Computed values

r2SCAN+rVV10 predicts that a (10-116) slab of ordered CdTe<sub>0.25</sub>Se<sub>0.75</sub> (space group R3m, rhombohedral) (Cd<sub>4</sub>TeSe<sub>3</sub>-terminated, with Cd<sub>4</sub>TeSe<sub>3</sub> beneath, from the bulk band edges) has a surface ionization energy of 5.38 eV.
DFT (r2SCAN) gives a (10-11) slab of S<sub>3</sub>Sc<sub>2</sub> (space group R-3, rhombohedral) (terminated by a half layer of Sc, with S and S beneath, from the bulk band edges) a surface ionization energy of 5.86 eV.
DFT (PBEsol) predicts that a (11-20) slab of ordered Mg<sub>0.5</sub>Hg<sub>0.5</sub>I (space group R-3m, rhombohedral) (8.2 Å thick film) (remark: doubtful: the cells may differ in a second way, such as a distortion that only some of them made, so their differences needn't come from the stated change) has a surface ionization energy of 5.11 eV.
r2SCAN+rVV10 gives the (110) surface of Ge2TeSe (space group Pmc21) (ending in Ge2TeSe over Ge2TeSe, from the bulk band edges) a surface ionization energy of 4.39 eV.
hybrid DFT (HSE06) predicts that a (100) slab of AgO<sub>8</sub>V<sub>3</sub> (space group P2<sub>1</sub>/m, monoclinic) (O-terminated, with O and VO beneath, from the bulk band edges) has a surface ionization energy of 7.84 eV.
DFT (r2SCAN) gives a (001) slab of Ga<sub>2</sub>O<sub>14</sub>P<sub>4</sub>Sr (space group P-1, triclinic) (terminated by a half layer of SrGa, with O beneath, from the bulk band edges) a surface ionization energy of 6.02 eV.
hybrid DFT (HSE06) gives a (11-1) slab of FFeO<sub>4</sub>S (space group C2/c, monoclinic) (O-terminated, with S, O and 2 O beneath, from the bulk band edges) a surface ionization energy of 11.22 eV.
hybrid DFT (HSE06) gives a (10-1) slab of ordered Ga<sub>0.75</sub>Al<sub>0.25</sub>N (space group Cm, monoclinic) (Ga<sub>2</sub>N<sub>2</sub>-terminated, with GaAlN<sub>2</sub> beneath, from the bulk band edges) a surface ionization energy of 6.42 eV.